{"compound": "Sn3Ge6Si", "space_group": "R3m", "method": "GFN1-xTB (tight binding)", "volume of the unit cell (hexagonal axes, 30 atoms) [Å³]": 793.1}
{"compound": "MgYCuAs2", "space_group": "P3m1", "method": "r²SCAN", "volume of the unit cell (Z = 1) [Å³]": 102.7, "volume per atom [Å³]": 20.55}
{"compound": "Sc2CuAgO4", "space_group": "C2/m", "method": "PET-MAD-S 1.6 (machine-learned potential)", "volume of the unit cell [Å³]": 423.3, "number of atoms in the cell": 32}
{"compound": "W2CoNi", "space_group": "Pmmm", "method": "PBE", "volume of the unit cell (4 atoms) [Å³]": 53.10}
{"compound": "Bi2Sb2SeSTe4", "space_group": "P2/m", "method": "rVV10", "volume of the unit cell [Å³]": 324.9, "number of atoms in the cell": 10, "volume per atom [Å³]": 32.48}
{"compound": "Tl3GaSb4", "space_group": "P-43m", "method": "r²SCAN", "volume of the unit cell (8 atoms) [Å³]": 281.3, "volume per atom [Å³]": 35.16}
{"compound": "BiMnRhSe4", "space_group": "C2/m", "method": "r²SCAN+rVV10", "volume of the unit cell [Å³]": 620.8, "number of atoms in the cell": 28, "volume per atom [Å³]": 22.17}
{"compound": "CsGaAsH", "space_group": "P3m1", "method": "PET-MAD-S 1.6 (machine-learned potential)", "volume of the unit cell (4 atoms) [Å³]": 97.58, "volume per atom [Å³]": 24.39}
{"compound": "cubic CsPbBr3", "space_group": "Pm-3m", "method": "r²SCAN+rVV10", "volume of the unit cell [Å³]": 203.6, "number of formula units Z": 1}
{"compound": "CoPt3Ni2", "space_group": "P4/mmm", "method": "EAM (force field)", "volume of the unit cell (Z = 1) [Å³]": 76.20}
{"compound": "CuScSn2O6", "space_group": "Amm2", "method": "PBEsol", "volume of the unit cell [Å³]": 262.1, "number of atoms in the cell": 20}
{"compound": "Ag2CdSiTeSe3", "space_group": "P1", "method": "r²SCANh", "volume of the unit cell [Å³]": 216.6, "number of atoms in the cell": 8}
{"compound": "Ga3AlP3As", "space_group": "Amm2", "method": "r²SCAN", "volume of the unit cell [Å³]": 334.7, "number of atoms in the cell": 16}
{"compound": "CsCl-type LaZn", "space_group": "Pm-3m", "method": "r²SCAN+SOC", "volume of the unit cell (2 atoms) [Å³]": 52.87, "volume per atom [Å³]": 26.43}
{"compound": "BaCr2Te4", "space_group": "P21/m", "method": "r²SCAN", "volume of the unit cell [Å³]": 458.6, "number of atoms in the cell": 14}
{"compound": "Ti3Mo2Pt", "space_group": "Cmmm", "method": "r²SCAN", "volume of the unit cell (24 atoms) [Å³]": 372.2, "volume per atom [Å³]": 15.51}
{"compound": "W3NbS8", "space_group": "P-6m2", "method": "GFN1-xTB (tight binding)", "volume of the unit cell [Å³]": 203.2, "number of atoms in the cell": 12}
{"compound": "CaFeF5", "space_group": "C2/c", "method": "r²SCAN+U", "volume of the unit cell (Z = 4) [Å³]": 405.4}
{"compound": "Ta4WRu3", "space_group": "P4/mmm", "method": "r²SCAN", "volume of the unit cell (Z = 1) [Å³]": 128.0, "volume per atom [Å³]": 15.99}
{"compound": "WRu2Ge", "space_group": "P4/mmm", "method": "optB86b-vdW", "volume of the unit cell [Å³]": 56.84, "number of formula units Z": 1}
{"compound": "Nb2MoW3Cr2N4", "space_group": "I4mm", "method": "r²SCAN", "volume of the unit cell (24 atoms) [Å³]": 288.4}
{"compound": "NaZn2AlSeS3", "space_group": "Cm", "method": "r²SCAN", "volume of the unit cell (16 atoms) [Å³]": 348.9}
{"compound": "BaO4", "space_group": "P2/m", "method": "r²SCAN+D3(BJ)", "volume of the unit cell (5 atoms) [Å³]": 76.13}
{"compound": "Cd3BeS3Te", "space_group": "P3m1", "method": "r²SCAN", "volume of the unit cell [Å³]": 198.8, "number of atoms in the cell": 8, "volume per atom [Å³]": 24.85}